First-principles data

crystal, theory, remark, result, observed
SrS(100) (Fm-3m)/BaMg2Sb2(0001) (P-3m1), r2SCAN+rVV10 with HSE06 band edges, -, valence band discontinuity ΔEv (positive if higher in SrS) -2.00 eV; conduction band discontinuity ΔEc (positive if higher in SrS) 0.254 eV, -
BaTiO3(100) (P4mm)/Ge(100) (Fd-3m), HSE06, this method missed its lab check, valence band discontinuity ΔEv (positive if higher in BaTiO3) -3.03 eV; conduction band discontinuity ΔEc (positive if higher in BaTiO3) -0.47 eV, "the interface of Ge with BaTiO3: conduction band offset = 0.1 eV (in size, approximate; epitaxial a-axis film on Ge with half-monolayer Sr template)"
Pnma MoO3(100) on P4/nmm LaCuOS(102), r2SCAN+rVV10 with HSE06 band edges, -, valence band discontinuity ΔEv (positive if higher in MoO3) -2.54 eV; conduction band discontinuity ΔEc (positive if higher in MoO3) -2.20 eV, -
CuAlS2(110) (I-42d)/SrZrO3(110) (Pm-3m), r2SCAN+rVV10 with HSE06 band edges, -, valence band discontinuity ΔEv (positive if higher in CuAlS2) 1.77 eV; conduction band discontinuity ΔEc (positive if higher in CuAlS2) 0.0526 eV, -
MgGeAs2(001) (I-42d)/InAs(100) (F-43m), r2SCAN+rVV10 with dielectric-dependent hybrid r2SCAN band edges, not checked against measurements, valence band discontinuity ΔEv (positive if higher in MgGeAs2) -0.27 eV; conduction band discontinuity ΔEc (positive if higher in MgGeAs2) 1.13 eV, -
InNbO4(110) (P2/c)/ZnTe(110) (F-43m), r2SCAN+rVV10 with HSE06 band edges, -, valence band discontinuity ΔEv (positive if higher in InNbO4) -2.78 eV; conduction band discontinuity ΔEc (positive if higher in InNbO4) 0.05 eV, -
P3121 Se(10-10) on P4/nmm LaSF(001), r2SCAN+rVV10 with HSE06 band edges, -, valence band discontinuity ΔEv (positive if higher in Se) 1.64 eV; conduction band discontinuity ΔEc (positive if higher in Se) 0.86 eV, -
"InN(11-20) (P63mc)/SrTiO3(110) (Pm-3m), lattice match 2", r2SCAN+rVV10 with HSE06 band edges, -, valence band discontinuity ΔEv (positive if higher in InN) 1.51 eV; conduction band discontinuity ΔEc (positive if higher in InN) -1.14 eV, -
Pmc21 AlInN2(100) [wurtzite (11-20)] on Pnnm RuP2(010), r2SCAN+rVV10 with HSE06 band edges, -, valence band discontinuity ΔEv (positive if higher in AlInN2) -1.14 eV; conduction band discontinuity ΔEc (positive if higher in AlInN2) 0.33 eV, -
SiSe2(010) (Ibam)/PbZrO3(001) (Pbam), r2SCAN+rVV10 with HSE06 band edges, -, valence band discontinuity ΔEv (positive if higher in SiSe2) -1.05 eV; conduction band discontinuity ΔEc (positive if higher in SiSe2) -1.93 eV, -
Fm-3m CaO(100) on F-43m YPtSb(100), r2SCAN+rVV10 with HSE06 band edges, -, valence band discontinuity ΔEv (positive if higher in CaO) -2.49 eV; conduction band discontinuity ΔEc (positive if higher in CaO) 2.18 eV, -